Calculated properties

Within r2SCAN meta-GGA, Sc₂Pd₉Sb (P4/mmm) is found to have an elastic constant C11 of 230 GPa, an elastic constant C12 of 128 GPa, an elastic constant C13 of 130 GPa, an elastic constant C33 of 225 GPa, an elastic constant C44 of 83.4 GPa and an elastic constant C66 of 82.0 GPa.

Sc₃Ni₂Ag₃ (P6̄2m) was studied in r2SCAN meta-GGA, where its elastic constant C11 equals 159 GPa, its elastic constant C12 equals 85.2 GPa, its elastic constant C13 equals 76.7 GPa, its elastic constant C33 equals 112 GPa and its elastic constant C44 equals 39.5 GPa.